Simulation summary

Compound & Space group & Theory & Density of states at the Fermi energy [per eV per atom] \\
\hline
orthorhombic Ba2AuIn2 & Amm2 & DFT (r2SCAN) & 0.58 \\